Simulation summary

MgGe(PO4)2 (C2/m) was studied in DFT-r2SCAN, where its average phonon frequency of the Mg atoms equals 280 1/cm, its average phonon frequency of the Ge atoms equals 279 1/cm, its average phonon frequency of the P atoms equals 656 1/cm and its average phonon frequency of the O atoms equals 548 1/cm.
Within DFT-r2SCAN, MnRhAs (P-62m) is found to have an average phonon frequency of the Mn atoms of 145 1/cm, an average phonon frequency of the Rh atoms of 140 1/cm and an average phonon frequency of the As atoms of 188 1/cm.